We ran r²SCAN+U on the nickel oxide Ni5O8 (C2/m) and found that its net moment is 0.00 μB/formula unit.

When Zr2PdZn (Fm-3m) is calculated with GGA-PBE, the net moment is 0.00 μB/formula unit.

We ran r2SCAN meta-GGA on UB12H12 (P31c) and found that its net moment is 0.00 μB/formula unit.

We ran r²SCANh on Sr6ScGa(BO3)6 (R-3) and found that its net moment is 0.00 μB/formula unit.

When the magnesium tungsten oxide MgW2O6 (P42/mnm) is calculated with r2SCAN meta-GGA, the net moment is 0.00 μB/formula unit.

When RhCuGa2 intermetallic (Fm-3m) is calculated with r2SCAN meta-GGA, the net moment is 0.00 μB/formula unit.

When the strontium gallium nitride Sr3Ga3N5 (C2/c) is calculated with r2SCAN meta-GGA, the net moment is 0.00 μB/formula unit.

We ran r2SCAN meta-GGA on Na2SnTeO6 (P21/c) and found that its net moment is 0.00 μB/formula unit.